Computed values

monoclinic Sr7PbTa16O48 (Cm, monoclinic) was studied in HSEsol, where its magnetic moment equals 0.00 μB per formula unit.